Calculated properties

At the GGA-PBEsol level, Al2PAs (I-42d, No. 122) shows a cell volume of 347.1 Å³ and a number of formula units Z of 4.
According to r2SCAN+U, dichromium pentoxide (P2_12_12_1, No. 19) has a cell volume (Z = 4) of 385.0 Å³.
At the HSE06+D3 level, AgIn3Sb2Te2 (P-4m2, No. 115) shows a cell volume of 263.0 Å³, a number of formula units Z of 1 and a volume per atom of 32.88 Å³.
According to r2SCAN+rVV10, Fr2CaI2Cl2 (I4/mmm, No. 139) has a cell volume of 574.1 Å³, a number of formula units Z of 2 and a volume per atom of 41.01 Å³.
According to rev-vdW-DF2, WSnTe4 (P3m1) has a cell volume of 179.2 Å³, a number of atoms in the cell of 6 and a volume per atom of 29.87 Å³.
At the SevenNet-l3i5 (machine-learned potential) level, cadmium germanium diarsenide (Aem2, No. 39) shows a cell volume of 848.7 Å³ and a number of formula units Z of 8.
At the GGA-PBE level, Y2CoAl8 (P4/mmm, No. 123) shows a cell volume (Z = 1) of 198.7 Å³.
According to r²SCAN, VWN3 (Pmc21) has a cell volume (Z = 8) of 388.0 Å³.
According to r²SCAN, BaSr2Ga2Al3 (P6_3/mmc, No. 194) has a cell volume of 418.9 Å³, a number of atoms in the cell of 16 and a volume per atom of 26.18 Å³.
According to r²SCAN, Mn4AuAl (P4/mmm, No. 123) has a cell volume of 90.30 Å³, a number of atoms in the cell of 6 and a volume per atom of 15.05 Å³.
At the r²SCAN level, BaHf6Ta2Sb4S24 (P1, No. 1) shows a cell volume (37 atoms) of 949.8 Å³ and a volume per atom of 25.67 Å³.
At the r²SCAN level, La2Ir5PtCd (Cm) shows a cell volume of 350.9 Å³, a number of formula units Z of 2 and a volume per atom of 19.49 Å³.
At the PET-OMat-S (machine-learned potential) level, RuCuAl (F-43m, No. 216) shows a cell volume of 182.3 Å³, a number of atoms in the cell of 12 and a volume per atom of 15.19 Å³.
According to HSE06, Ti3Rh2CoAl3 (P-62m, No. 189) has a cell volume of 130.5 Å³, a number of formula units Z of 1 and a volume per atom of 14.50 Å³.
According to GGA-PBE, Sc4AlInN6 (Pmmn, No. 59) has a cell volume (24 atoms) of 272.5 Å³.
According to PET-OMat-S (machine-learned potential), HfFeAuSi2 (I-4m2, No. 119) has a cell volume (Z = 2) of 152.5 Å³ and a volume per atom of 15.25 Å³.
At the r²SCAN level, Fe6PdPt (Cmmm, No. 65) shows a cell volume of 207.7 Å³ and a number of atoms in the cell of 16.
At the HISS level, Cs2V2TeSSe4 (P1, No. 1) shows a cell volume (10 atoms) of 324.1 Å³ and a volume per atom of 32.41 Å³.
At the r2SCAN+U level, GeVF5 (C2/c, No. 15) shows a cell volume of 394.5 Å³ and a number of formula units Z of 4.
According to r2SCAN+rVV10, Pb3Ir2Te3 (R-3) has a cell volume (hexagonal axes, 48 atoms) of 1316 Å³.
At the PBE+D3 level, In4B4As3Sb5 (Pmm2, No. 25) shows a cell volume (Z = 1) of 385.7 Å³.
At the PBE+D3(BJ) level, Cd2SSe (R3m) shows a cell volume (hexagonal axes) of 324.7 Å³ and a number of atoms in the cell of 12.
According to GGA-PBEsol, Cs4Mg2Cd2SbAs3 (Fmm2, No. 42) has a cell volume of 1519 Å³ and a number of atoms in the cell of 48.
At the r²SCAN level, Pd3In2 (P-3m1) shows a cell volume (5 atoms) of 94.28 Å³.